{"compound": "Mg2LaSr", "space_group": "Fm-3m", "method": "r2SCAN", "La 5d electron count per atom (filled states)": 3.0, "DOS-weighted average of E − EF over occupied La 5d states [eV]": -1.06, "La 4f electron count per atom (filled states)": 0.1, "DOS-weighted average of E − EF over occupied La 4f states [eV]": -0.48}
{"compound": "Zn2Pd4La3", "space_group": "C2/m", "method": "r2SCAN", "Zn 3d electron count per atom (filled states)": 10, "DOS-weighted average of E − EF over occupied Zn 3d states [eV]": -7.29}
{"compound": "C16H14CuI2N2O5", "space_group": "P-1", "method": "r²SCAN+rVV10", "N 2p electron count per atom (filled states)": 3.6, "N 2p-band center vs. VBM (occupied states) [eV]": -5.23, "H 1s electron count per atom (filled states)": 0.6, "H 1s-band center vs. VBM (occupied states) [eV]": -6.13, "Cu 3d electron count per atom (filled states)": 9.3, "Cu 3d-band center vs. VBM (occupied states) [eV]": -1.89}
{"compound": "Ni4Sr2GeP3", "space_group": "P4mm", "method": "r2SCAN", "P 3p electron count per atom (filled states)": 4.1, "DOS-weighted average of E − EF over occupied P 3p states [eV]": -4.11}
{"compound": "NaBO4H4", "space_group": "P21/c", "method": "r²SCAN+rVV10", "H 1s electron count per atom (filled states)": 0.4, "H 1s-band center vs. VBM (occupied states) [eV]": -5.78, "B 2p electron count per atom (filled states)": 1.1, "B 2p-band center vs. VBM (occupied states) [eV]": -5.08, "O 2p electron count per atom (filled states)": 5.0, "O 2p-band center vs. VBM (occupied states) [eV]": -2.70}
{"compound": "In2Au3MgY3", "space_group": "Amm2", "method": "r2SCAN", "Y 4d electron count per atom (filled states)": 2.1, "DOS-weighted average of E − EF over occupied Y 4d states [eV]": -2.28, "Au 5d electron count per atom (filled states)": 9.6, "DOS-weighted average of E − EF over occupied Au 5d states [eV]": -5.13, "In 5s electron count per atom (filled states)": 1.2, "DOS-weighted average of E − EF over occupied In 5s states [eV]": -5.87}
{"compound": "GaZnPtCo", "space_group": "F-43m", "method": "r2SCAN", "Co 3d electron count per atom (filled states)": 7.9, "DOS-weighted average of E − EF over occupied Co 3d states [eV]": -1.99, "Pt 5d electron count per atom (filled states)": 9.1, "DOS-weighted average of E − EF over occupied Pt 5d states [eV]": -4.02, "Zn 3d electron count per atom (filled states)": 10, "DOS-weighted average of E − EF over occupied Zn 3d states [eV]": -7.59}
{"compound": "CsCdRhF6", "space_group": "Imma", "method": "r2SCAN", "F 2p electron count per atom (filled states)": 5.7, "F 2p-band center vs. VBM (occupied states) [eV]": -4.12}